DFT results

DFT-PBEsol gives Nb7Cu (I4/mmm) a volume of the conventional unit cell (Z = 2) of 270.1 Å³.
DFT-PBE predicts that bcc Nb has a volume of the conventional unit cell (2 atoms) of 36.12 Å³.